With diffusion Monte Carlo on cohesion (with LDA's fixed nodes), we obtain for CsAsO3 [Pbcm] a DMC atomization energy per atom of 4.11 eV per atom.
With diffusion Monte Carlo on cohesion (with LDA's fixed nodes), we obtain for Sn2O3 (ditin trioxide) [R-3, No. 148] a DMC atomization energy per atom of 4.67 eV per atom.